DFT results

* InGeSe₃ [P3̄1m], Te at an interstitial site: the study of a defect in DD-RSH-CAM (with r²SCAN+rVV10's lattice and size correction) donor level below the CBM (DD-RSH-CAM) 0.56 eV, min(ET − EV, EC − ET) for the deepest defect level in DD-RSH-CAM 0.61 eV
* ordered Ge₀.₂₅Si₀.₇₅ [P4̄m2], Sn at an interstitial site: the study of a defect in DD-RSH-CAM (with r²SCAN's lattice and size correction) donor level below the CBM (DD-RSH-CAM) 0.10 eV, min(ET − EV, EC − ET) for the deepest defect level in DD-RSH-CAM 0.21 eV